DFT-PBEsol gives Ti4Co3IrSb4 (P-43m) a volume of the conventional unit cell (Z = 1) of 205.2 Å³.
DFT (r2SCAN) gives BaRuTaO₆ (P312) a unit cell volume of 138.2 Å³, a number of atoms in the cell of 9 and a volume per atom of 15.36 Å³.
r²SCAN+rVV10 predicts that MgCdHgSe₃ (P3m1) has a unit cell volume of 167.4 Å³ and a number of atoms in the cell of 6.
r²SCAN+rVV10 gives Cd27Te19Se8 (F-43m) a cell volume (216 atoms) of 7087 Å³.
r²SCAN+rVV10 predicts that HgBi₂F₈ (C2/m) has a cell volume of 329.4 Å³ and a number of formula units Z of 2.
r²SCAN+U+rVV10 gives Mg₂VCl₆ (C2/m) a cell volume (18 atoms) of 395.5 Å³.
r²SCAN+D3(BJ) gives Pt₃PdS₈ (R3̄m) a volume of the conventional unit cell (hexagonal axes) of 705.5 Å³ and a number of formula units Z of 3.
MACE-MPA-0 (machine-learned potential) predicts that TaCoAl (P6̄2m) has a cell volume V of 128.0 Å³, a number of atoms in the cell of 9 and a volume per atom of 14.22 Å³.
MACE-MPA-0 (machine-learned potential) gives NbPt₂Al₅ (I4/mmm) a unit-cell volume (16 atoms) of 243.3 Å³.
PET-MAD-S 1.6 (machine-learned potential) predicts that Pb₂SnSe₂Te (Imm2) has a volume of the conventional unit cell of 370.0 Å³ and a number of formula units Z of 2.
r²SCAN+rVV10 gives Ag₃PuCl₈ (C2/m) a volume of the conventional unit cell of 604.3 Å³ and a number of atoms in the cell of 24.
SCAN gives rock-salt niobium monocarbide a volume of the unit cell (8 atoms) of 89.56 Å³.